Computed values

DFT (r2SCAN) gives orthorhombic La₂Cu₃In in Fmmm a cell volume V of 1115 Å³ and a number of atoms in the cell of 48.
DFT (r2SCAN) predicts that rhombohedral GaSbO₃ in R3̄ has a cell volume V (hexagonal axes, 30 atoms) of 467.7 Å³.
DFT (r2SCAN) predicts that monoclinic Ga₃AlN₄ in Pm has a cell volume V of 89.04 Å³, a number of formula units Z of 1 and a volume per atom of 11.13 Å³.
DFT (r2SCAN) predicts that Co2Ga2Sn in P-3m1 has a cell volume V of 74.45 Å³ and a number of formula units Z of 1.